Simulation summary

Q: What does r²SCAN+D4 give for Ca₄SbTe₂Cl [#139]?
A: The unit cell volume is 494.6 Å³, the number of formula units Z is 2 and the volume per atom is 30.91 Å³.

Task: estimate the DFT-PBEsol result for Mg₂SrF₆ [#162].
Answer: unit cell volume (9 atoms) 122.4 Å³

Q: What does EAM (force field) give for ZrCu [Pm-3m]?
A: The unit cell volume is 32.47 Å³, the number of atoms in the cell is 2 and the volume per atom is 16.23 Å³.

Task: estimate the DFT-r2SCAN result for AgPd₂Fe [#166].
Answer: unit cell volume (hexagonal axes, Z = 3) 179.0 Å³

Task: estimate the DFT-PBEsol result for Ge₂SiC [#156].
Answer: unit cell volume 127.5 Å³, number of formula units Z 2 and volume per atom 15.94 Å³

Q: What does DFT-r2SCAN give for AlCo₂La [#59]?
A: The unit cell volume (Z = 2) is 158.3 Å³.

Q: What does DFT-r2SCAN give for W₄Sr₇O₁₉ [#12]?
A: The unit cell volume is 1586 Å³ and the number of formula units Z is 4.

Task: estimate the PET-MAD-S 1.6 (machine-learned potential) result for Cd₃MgS₄ [#115].
Answer: unit cell volume 197.2 Å³, number of formula units Z 1 and volume per atom 24.65 Å³

Q: What does DFT-PBEsol give for Ga₄Cu₂VZr [#99]?
A: The unit cell volume (Z = 1) is 119.0 Å³.

Q: What does r²SCAN+rVV10 give for NiAs-type magnesium selenide?
A: The unit cell volume (4 atoms) is 81.40 Å³.

Q: What does GFN1-xTB (tight binding) give for SnSi₂ [#141]?
A: The unit cell volume is 300.2 Å³ and the number of atoms in the cell is 12.

Task: estimate the DFT-PBEsol result for Zn3CdGa2N2O4 [P1].
Answer: unit cell volume (12 atoms) 148.0 Å³

Task: estimate the MACE-MPA-0 (machine-learned potential) result for MnCaSbBr [#25] (remark: not the ground state).
Answer: unit cell volume (4 atoms) 118.0 Å³

Q: What does r²SCAN+rVV10 give for HfZr3OBr4 [R3m]?
A: The unit cell volume (hexagonal axes, Z = 3) is 620.2 Å³ and the volume per atom is 22.97 Å³.

Q: What does r²SCAN+rVV10 give for Pd₃₃Se₄ [#65]?
A: The unit cell volume (74 atoms) is 1220 Å³.

Task: estimate the DFT-r2SCAN result for Pt₃Pd₃Hf₂ [#47].
Answer: unit cell volume (8 atoms) 127.4 Å³

Q: What does DFT-r2SCAN give for Y₁₃Tm₃O₂₄ [#1]?
A: The unit cell volume is 590.0 Å³, the number of atoms in the cell is 40 and the volume per atom is 14.75 Å³.

Task: estimate the PET-OMat-S (machine-learned potential) result for Co₆FeMn [#123].
Answer: unit cell volume (8 atoms) 88.28 Å³

Task: estimate the DFT-r2SCAN result for suolunite (Ca₂Si₂O₅(OH)₂·H₂O).
Answer: unit cell volume 1312 Å³ and number of atoms in the cell 128

Q: What does PBE+D3 give for TeI4 [I41/amd]?
A: The unit cell volume is 3291 Å³, the number of atoms in the cell is 80 and the volume per atom is 41.14 Å³.

Q: What does DFT-PBEsol give for RuZrSi [#189]?
A: The unit cell volume is 140.1 Å³ and the number of atoms in the cell is 9.

Task: estimate the DFT-HSE06 result for CuScO₂ [#12].
Answer: unit cell volume (Z = 2) 102.9 Å³

Q: What does r²SCAN+rVV10 give for Mn₄UP₂ [#136]?
A: The unit cell volume (14 atoms) is 206.9 Å³.

Task: estimate the GFN1-xTB (tight binding) result for NbW2MoS8 [P-6m2].
Answer: unit cell volume (Z = 1) 204.2 Å³ and volume per atom 17.02 Å³

Task: estimate the DFT-PBE result for A15 trimolybdenum silicide [#223].
Answer: unit cell volume (Z = 2) 118.1 Å³ and volume per atom 14.76 Å³

Task: estimate the rVV10 result for NbV2S6 [R-3].
Answer: unit cell volume (hexagonal axes) 501.4 Å³, number of atoms in the cell 27 and volume per atom 18.57 Å³

Task: estimate the r²SCAN+rVV10 result for TlPbBiCl6 [P-31c].
Answer: unit cell volume (Z = 2) 598.9 Å³

Task: estimate the DFT-PBEsol result for calcium metagermanate (CaGeO₃) [#148].
Answer: unit cell volume (hexagonal axes) 347.2 Å³, number of formula units Z 6 and volume per atom 11.57 Å³

Q: What does DFT-r2SCAN give for CaSr₁₁ [#123]?
A: The unit cell volume is 670.8 Å³, the number of formula units Z is 1 and the volume per atom is 55.90 Å³.

Task: estimate the DFT-r2SCAN result for TlPr3O6 [Cmc21].
Answer: unit cell volume 648.0 Å³ and number of atoms in the cell 40

Task: estimate the DFT-PBEsol result for HgMn₅S₄Se₂ [#156].
Answer: unit cell volume 275.8 Å³, number of atoms in the cell 12 and volume per atom 22.98 Å³

Q: What does r²SCAN+rVV10 give for Hg₄As₃P₅ [#1]?
A: The unit cell volume is 290.0 Å³, the number of atoms in the cell is 12 and the volume per atom is 24.17 Å³.